DFT results

Crystal & Space group & System & Theory & Remark & Result \\
\hline
Cs2MnAs2 & Ibam & - & r²SCAN & - & V/N 36.7 Å3/atom \\
Na3AlB4O9 & P21/m & - & r²SCAN & - & mean Bader charge on sodium atoms 0.89 e; mean Bader charge on aluminum atoms 2.57 e; mean Bader charge on boron atoms 2.42 e; mean Bader charge on oxygen atoms -1.66 e \\
NpBr$_{4}$ & P2/c & - & r2SCAN+rVV10 & - & nearest-neighbour Np–Br distance 2.64 angstrom \\
KH4C2PO6 & P21 & holes & HSE06 + SOC & The holes are so heavy that they may hop rather than move in bands, which the calculation assumes & highest power factor normalised by the relaxation time at 300 K 4.8 ×10¹⁰ W/(m K² s); highest power factor normalised by the relaxation time at 600 K 4.2 ×10¹⁰ W/(m K² s); highest power factor normalised by the relaxation time at 900 K 3.6 ×10¹⁰ W/(m K² s) \\
CaP & P-62m & Si on P's site, site 2e at 0 0 0.3 & r2SCAN with HSE06 band edges & - & number of unpaired electrons (q = +1) 2; number of unpaired electrons (q = 0) 1; number of unpaired electrons (q = -1) 0.00 \\
InCuPd$_{2}$Sc$_{4}$ & R-3m & - & r²SCAN & - & electric field gradient V$_{zz}$ at Pd -0.46 ×10²¹ V/m²; EFG asymmetry parameter η at the Pd site 0.00; unsigned quadrupole coupling constant (QCC) of Pd 7.28 MHz; frequency of the uppermost Pd NQR line 2.18 MHz; electric field gradient V$_{zz}$ at Cu 1.23 ×10²¹ V/m²; EFG asymmetry parameter η at the Cu site 0.00 \\
Ba8EuB6N12 & Pm-3m & - & r²SCAN & - & saturation magnetic polarisation J$_{s}$ 0.16 T \\
Sr2InF7 & P21/c & - & r²SCAN & - & shear modulus 36.2 GPa; Young's modulus (Y) 93.5 GPa; Poisson ratio (ν) 0.29; crystal density 5.04 g cm⁻³; inverse volume compressibility 72.6 GPa; universal elastic anisotropy (A$_{U}$) 0.28 \\